Calculated properties

ruthenium palladium germanide (RuPd3Ge4) (space group Pm) by SevenNet-l3i5 (machine-learned potential) => E_form -0.41 eV/atom
PbSnAlLiO6 (space group R3) by SevenNet-l3i5 (machine-learned potential) => E_form -1.80 eV/atom
Bi4Ga2MgSrBa (space group Cm) by SevenNet-l3i5 (machine-learned potential) => E_form -0.45 eV/atom
tantalum tungsten nitride (TaWN2) (space group P31m) by PBEsol => E_form -0.75 eV/atom
tungsten platinum carbide (W4Pt2C3) (space group P6_3/mmc) by r²SCAN => E_form -0.09 eV/atom
dinickel phosphide (space group Pnma) by r²SCAN => E_form -0.47 eV/atom [experimental value: Ni2P (P-62m): formation enthalpy = -44 kcal/mol (298 K)]
tellurium dioxide (space group I4_1/amd) by HSE06 => E_form -0.53 eV/atom [experimental value: TeO2 (P41212): formation enthalpy = -77.1 kcal/mol, or -1.11 eV/atom (298 K)]
strontium copper germanide (SrCu6Ge2) (space group P4/mmm) by r²SCAN => E_form -0.17 eV/atom